Cd2HgO3 (No. 44) | LDA (remark: without LO-TO splitting) | top optical phonon 462 cm-1
Sn2SbTe2Se (Pm) | rVV10 (remark: without LO-TO splitting) | top optical phonon 182 cm-1